crystal, symmetry, theory, result, experimental value
α-GeS, -, DFT-HSE06, computed VBM–CBM gap 1.73 eV, band gap 1.65 eV
NbAg2Zn3, P4/mmm, DFT-r2SCAN, principal EFG component Vzz at the Nb site 4.43 ×10²¹ V/m²; EFG asymmetry parameter η at the Nb site 0.00; absolute value of eQV_zz/h at the niobium nucleus 34.3 MHz; highest zero-field quadrupole resonance frequency of the Nb nuclei 5.71 MHz; principal EFG component Vzz at the Ag site 2.38 ×10²¹ V/m²; EFG asymmetry parameter η at the Ag site 0.00, -